1. HfZr5Ru4 (P4/mmm): r2SCAN reflectance at a wavelength of 450 nm 50 %, reflectance at a wavelength of 550 nm 53 %, reflectance at a wavelength of 633 nm 55 %, reflectance at a wavelength of 650 nm 54 %
2. RbNa2BO3 (Pmmn): r2SCAN rms displacement of B along the a axis at 298 K 0.092 Å, rms displacement u_rms of B along [010] at T = 298 K 0.091 Å, root-mean-square displacement of boron along the c axis at 298 K 0.093 Å, rms displacement of O along the a axis at 298 K 0.100 Å, rms displacement u_rms of O along [010] at T = 298 K 0.136 Å, root-mean-square displacement of oxygen along the c axis at 298 K 0.104 Å
3. potassium tetrachloroborate (P2_1/m): r²SCAN+rVV10 elastic constant C46 -0.1 GPa
4. Ba4YBiO8 (Cmmm): LDA V/N 17.1 Å³/atom
5. Fe6Ga2B (P-3m1): r2SCAN bulk elastic modulus 150 GPa
6. C11H11IN4O (P-1): HSE06 theoretical direct band gap 2.61 eV, theoretical electronic band gap Eg with SOC included 2.37 eV, theoretical minimum vertical band gap in the presence of SOC 2.37 eV
7. PbAsO2F (Cmcm): r2SCAN ΔE_hull 145 meV per atom, cohesion energy 4.01 eV atom⁻¹, crystallographic density Dx 7.27 g/cm³, heat of formation with spin-orbit effects included -1.489 eV atom⁻¹
8. LaNi2Ga2 (I4/mmm): r2SCAN La 5d electron count per atom (filled states) 2.1, occupied La 5d band centre relative to EF -2.53 eV, La 4f electron count per atom (filled states) 0.2, occupied La 4f band centre relative to EF -1.75 eV, Ni 3d electron count per atom (filled states) 8.9, occupied Ni 3d band centre relative to EF -1.90 eV